DFT results

CsNaV2O6 (P-1) was studied in r2SCAN meta-GGA, where its volume of the unit cell equals 348.2 Å³ and its number of formula units Z equals 2.

ordered Hf0.5Ti0.5Ag (P4mm) was studied in DFT (PBEsol), where its cell volume V (4 atoms) equals 70.52 Å³.

Within PET-MAD-S 1.6 (machine-learned potential), TiRuAgGa (I-4m2) is found to have a cell volume V (8 atoms) of 120.5 Å³.

Rh11Pt7B2 (Pm) was studied in r2SCAN meta-GGA, where its volume of the conventional unit cell (20 atoms) equals 272.4 Å³.

CdZnSnO4 (Imma) was studied in SevenNet-0 (machine-learned potential), where its unit cell volume equals 375.1 Å³ and its number of atoms in the cell equals 28.

Within PET-MAD-S 1.6+D3(BJ) (machine-learned potential), AtBr2Cl (Cmc21) is found to have a cell volume V (Z = 4) of 536.9 Å³.

Within PBEsol+D3, Mg4Pb (P-3m1) is found to have a cell volume (5 atoms) of 116.5 Å³ and a volume per atom of 23.30 Å³.

Within r2SCAN meta-GGA, CsAlC2S5O (P1) is found to have a unit-cell volume (10 atoms) of 220.1 Å³ and a volume per atom of 22.01 Å³.

Hg3ZrSe2Br6 (P21/c) was studied in r2SCAN meta-GGA, where its unit-cell volume equals 747.8 Å³, its number of formula units Z equals 2 and its volume per atom equals 31.16 Å³.

Within PET-OMAD-S (machine-learned potential), ordered AlSb0.5As0.5 (P-4m2) is found to have a conventional cell volume (4 atoms) of 103.6 Å³.

BaCa2Bi2 (P-3m1) was studied in DFT (PBEsol), where its unit-cell volume (Z = 1) equals 197.0 Å³.

In2Te5 (I4/m) was studied in PET-OMAD-S+D3(BJ) (machine-learned potential), where its unit cell volume equals 429.3 Å³, its number of formula units Z equals 2 and its volume per atom equals 30.67 Å³.